Simulation summary

Pt7ZrSr2Ge3 (#119) | DFT-r2SCAN | shear modulus: 49.9 GPa | Young's modulus: 133 GPa | Poisson ratio: 0.33 | density: 12.4 g/cm³ | hydrostatic bulk modulus: 133 GPa | universal anisotropy index: 0.14